First-principles data

crystal	symmetry	functional	result
As3CdCsO6	R3	GGA-PBEsol	volume of the unit cell (hexagonal axes, Z = 3) 658.1 Å³; volume per atom 19.94 Å³
HfSSe3Sn	P3m1	PET-OMAD-S+D3(BJ) (machine-learned potential)	unit cell volume 136.7 Å³; number of formula units Z 1; volume per atom 22.79 Å³
Cr4CuSe8Zn	F-43m	r²SCAN	unit-cell volume 1144 Å³; number of formula units Z 4
Rh3In4	Cmmm	r²SCAN	cell volume V 257.0 Å³; number of atoms in the cell 14
Ga4N3Sb	P-43m	PET-OMAD-S (machine-learned potential)	unit cell volume (8 atoms) 119.7 Å³; volume per atom 14.96 Å³
CdCu2O3SeSi	Cm	r²SCAN	unit cell volume (Z = 2) 223.1 Å³
In2Ga3As5	C2	GGA-PBEsol	volume of the unit cell 494.2 Å³; number of formula units Z 2
AsIn5Sb4	R3m	vdW-DF-cx	volume of the conventional unit cell (hexagonal axes, 30 atoms) 1029 Å³